DFT results

SnMnBr6 (space group R-3) by r²SCAN → density 4.687 g/cm³, mean distance to the nearest neighbour 2.653 Å, lattice constant a 6.652 Å, lattice constant c 18.11 Å, mean distance from the Sn site to its 6 nearest neighbours 2.649 Å
KGeON (space group Pca21) by r²SCAN → bulk over shear modulus 2.15, longitudinal sound speed 5.87 km/s, transverse sound speed 3.14 km/s, mean sound speed 3.51 km/s, Debye temperature 422 K, minimum lattice thermal conductivity 1.1 W/(m K)
pyrochroite manganese hydroxide (space group P-3m1) by r²SCAN+U+rVV10 → energy above hull 0.0 meV/atom, density 3.38 g/cm³; vs expt.: density = 3.26 g/cm³ (298 K)
OsNd2NaO6 (space group P21/c), at T = 600 K by r²SCAN → median free path (heat carriers) 15 nm, median speed (heat carriers) 2.5 km/s, median lifetime (heat carriers) 5.1 ps